DFT results

With r2SCAN+rVV10, we obtain for Cs4 Ge1 Sn1 Te8 Zn2 [P1̄, No. 2] a net magnetic moment of 0.00 μB per formula unit.
With PBEsol, we obtain for Al1 O6 Ru1 Sb2 [C2/m, No. 12] (remark: another spin order may be lower) a net magnetic moment of 0.64 μB per formula unit.
With r2SCAN, we obtain for Mn1 Mo1 O4 [I4₁/a, No. 88] a net magnetic moment of 0.00 μB per formula unit.
With BLYP, we obtain for hauerite (MnS2) [Pa-3] (remark: in its own antiferromagnetic order) a net magnetic moment of 0.00 μB per formula unit.
Calculations on Br4 Ca5 F5 I1 [P4/n, No. 85] with r2SCAN+rVV10 yield a net magnetic moment of 0.00 μB per formula unit.
Calculations on B20 RuGe with r2SCAN0 yield a net magnetic moment of 0.00 μB per formula unit.
With r2SCAN, we obtain for Cu1 Mg6 Ni5 [Cmmm, No. 65] a net magnetic moment of 1.20 μB per formula unit.
Calculations on Ti8CN2 [C2/m] with r2SCAN yield a net magnetic moment of 0.00 μB per formula unit.
Calculations on Cr2 Ni1 O6 Sc1 [R3, No. 146] with MS-PBEl (remark: not the ground state) yield a net magnetic moment of 7.0 μB per formula unit.
With TM, we obtain for Fe1 Na2 O6 Ru1 [R3̄, No. 148] (remark: another spin order may be lower) a net magnetic moment of 3.00 μB per formula unit.
With N12, we obtain for Cu6 Fe1 Mn1 Sc8 [Fmmm, No. 69] (remark: another spin order may be lower) a net magnetic moment of 2.44 μB per formula unit.
With MS-PBEl, we obtain for Fe1 In1 Rh2 [Fm3̄m, No. 225] a net magnetic moment of 4.34 μB per formula unit.
With HSE06, we obtain for RbCoF3 [P4/mmm] a net magnetic moment of 0.00 μB per formula unit.
Calculations on C9 Na1 [Cmmm, No. 65] with r2SCAN+rVV10 yield a net magnetic moment of 0.00 μB per formula unit.
With PBEsol, we obtain for Fe2 Mn1 Sn3 [Cmmm, No. 65] a net magnetic moment of 5.24 μB per formula unit.
Calculations on LiSrAs [Pnma] with r2SCAN yield a net magnetic moment of 0.00 μB per formula unit.